At the r²SCAN level, Sc6SnSi2Se3 (#12) shows a Vzz at the Sn nucleus of 9.27 ×10²¹ V/m², an asymmetry parameter η of the Sn EFG tensor of 0.92, a Vzz at the Si nucleus of -0.70 ×10²¹ V/m² and an asymmetry parameter η of the Si EFG tensor of 0.45.

According to r2SCAN+rVV10, Sn6PSe3S2 (#12) has a Drude plasma frequency of 3.80 eV, a root mean square (RMS) electron velocity on the Fermi surface of 7.23 ×10⁵ m/s, a ρ·λ of 25.7 ×10⁻¹⁶ Ω m², a min. plasma freq. of 3.58 eV, a plasma frequency along the direction where it is highest of 4.02 eV and a best-axis ρλ of 23.1 ×10⁻¹⁶ Ω m².

At the r2SCAN+U+rVV10 level, WTeCl9 (P-1) shows a density of states effective mass for electrons of 5.2 m₀, an effective density of states in the conduction band at room temperature of 3e+20 cm^-3, an energy offset of the next same-spin conduction band of 0.00 eV, an energy offset to the CBM of the other spin channel of 0.51 eV, a hole effective mass of 4.2 m₀ and a hole density-of-states effective mass of 2.1 m₀.

At the r²SCAN level, Sc2CuAu (Fm-3m) shows a real part of the dielectric function at 633 nm of -3.3 and an imaginary part of the dielectric constant at a wavelength of 633 nm of 5.5.

According to r2SCAN shifted to the HSE06 gap, CrTiO4(SO4) (#1) has a refractive index n (λ → ∞) of 2.01, an ε∞ of 4.05, a n at 589 nm of 2.12, an optical anisotropy Δn in the long-wavelength limit of 0.053, a birefringence at 589 nm of 0.071 and a νd of 11.

According to r²SCAN, Ca3Zn4 (#63) has an E_f of -0.28 eV/atom.

At the HSE level, a native Be interstitial in MgBeSe2 (#122) shows a (2+/0) CTL above the VBM of 2.51 eV and a (2+/0) CTL below the CBM of 1.14 eV.

According to r2SCAN with HSE06 band edges, a native vanadium interstitial in IrV3O9 (#15) has a (2+/+) CTL above the VBM of 0.52 eV and a (2+/+) CTL below the CBM of 1.15 eV.

According to r²SCAN, Ti2RhAl3 (P63/mmc) has a Vzz at the Al nucleus of -1.36 ×10²¹ V/m², an asymmetry parameter η of the Al EFG tensor of 0.50, a magnitude of CQ(Al) of 4.80 MHz and a highest Al NQR frequency of 1.38 MHz.

At the r²SCAN level, Nb2AuC (#166) shows an average volume per atom of 15.0 Å^3/atom.

According to GGA-PBEsol, Ga5AlPN5 (#156) has a Debye characteristic temperature from elastic data of 558.0 K.

At the r²SCAN level, Y3ThN4 (#65) (remark: the crystal is unstable) shows an energy released on reaction with solid Cu of 0.11 eV per Cu atom.

At the MS0 level, BaSrSn (#129) shows an average volume per atom of 42.8 Å^3/atom.

According to r²SCAN, zincblende zinc sulphide (+1% uniaxial deformation along [001]) has a total energy per atom referenced to zero strain of 0.368 meV per atom and a tension-positive uniaxial stress of 0.610 GPa.

At the r²SCAN level, Cu2MnInS4 (#121) (at T = 300 K) (remark: metallic, and in good metals electrons carry most of the heat; the lattice part leaves out scattering by electrons, so may be too high) shows an intragrain lattice thermal conductivity along a for a grain size of 100 nm of 4.9 W/mK, a lattice thermal conductivity along the b axis within a single 100 nm grain of 4.9 W/mK and a lattice thermal conductivity along the c axis within a single 100 nm grain of 4.2 W/mK.

At the r²SCAN level, RhAsS (#31) shows a density of states effective mass for electrons of 0.89 m₀, an effective density of states in the conduction band at room temperature of 2.1e+19 cm^-3, an energy of the next conduction band above the lowest one of 0.00 eV, a hole effective mass of 0.56 m₀, a hole density-of-states effective mass of 0.78 m₀ and an effective density of states at the valence band edge at room temperature of 1.7e+19 cm^-3.

At the r²SCAN level, AuAlS2 (R-3m) shows an E_hull of 0.0 meV per atom, an E_coh of 4.09 eV/atom, a density ρ of 6.17 g/cm³ and a ΔEf with SOC of -0.847 eV/atom.

According to PET-OMAD-S (machine-learned potential), NaLuO2 (P63/mmc) (+1% uniaxial strain along [1-100]) has a total energy per atom referenced to zero strain of 1.168 meV per atom and a tension-positive uniaxial stress of 2.720 GPa.

At the r²SCAN level, TiNi4Zn3 (#51) shows an average interband ε₂ between 800 and 2500 nm of 43.

According to r²SCAN, Rh13Al2 (#2) has a per-atom electron population of the occupied Rh(4d) states of 8.2, an occupied Rh 4d band center relative to the Fermi level of -3.00 eV, a per-atom electron population of the occupied Al(3p) states of 2.1 and an occupied Al 3p band center relative to the Fermi level of -4.04 eV.

At the HSE level, Sn(BF4)F (Cc) shows an ε∞ of 2.36, an optical refractive index of 1.54, a birefringence of 0.044, a normal-incidence reflectance below the band gap of 0.045 and an αe of 7.30 Å³ per formula unit.

According to r2SCAN+rVV10, a (111)-oriented K2PdHg2 surface (#64) has an electron work function of 2.29 eV.

According to r²SCAN, the (21-31) surface of Sc6AsO12 (R-3) (ending in O over O and 2 O) has a change in distance of the outermost O atoms from the slab midplane on relaxation of 0.01 Å.

At the r2SCAN+rVV10 level, CrAt3 (#148) shows an in-plane (ab) electron effective mass of 2.8 m₀ and a conduction-band effective mass along c of 1.4 m₀.

According to GGA-PBEsol, Ti2MgZnGa2 (P-6m2) (1 + 1 superlattice) has a vt (polycrystal) of 3.562 km/s and a Debye characteristic temperature from elastic data of 468.1 K.

At the PET-OMat-S (machine-learned potential) level, IrCu4Al5 (#123) (remark: doubtful: it relaxed to a cell whose proportions differ from the given one's by over 8%) shows a bulk modulus K of 135 GPa.

According to r2SCAN+rVV10, α-MoO3 (Pnma) has a hole effective mass along the c axis of 0.91 m₀, a hole effective mass along the b axis of 1.8 m₀ and a hole effective mass along the a axis of 16 m₀.

According to r2SCAN+rVV10, a fcc Co(100)/rhombohedral MgCN2(01-12) stack has a shortest distance across the interface of 2.06 Å and an interface dipole (ID) of 1.00 eV.

At the HSE06 with spin–orbit coupling level, the ZnS1−xTex (x = 0.0625)–AlP heterointerface, (110) orientation, at the in-plane lattice constant of Al0.9375Ga0.0625P shows a valence-band edge of the first layer above that of the second layer of -0.232 eV, a calculated band gap of the first layer of 2.776 eV and a calculated band gap of the second layer of 2.248 eV.

According to r²SCAN, Sc12Ni6In (#204) has an on-site magnetic moment m_Sc of 0.06 μ_B and an on-site magnetic moment m_Ni of 0.07 μ_B.

According to r2SCAN shifted to the HSE06 gap, Gd(SeO3)Br (#62) has a refractive index along the a axis at 589 nm of 1.82, a real part of the refractive index for E ∥ b at 589 nm of 1.84 and an index of refraction for c-polarized light (589 nm) of 1.92.

According to r2SCAN+rVV10, W(110) on TiSi2(010) (C54 type) (remark: this method failed its lab check) has a work of separation of 4.24 J/m^2, an adhesion work (no more than twice the surface energy of the metal) of 4.24 J/m^2 and a θc of 85 deg.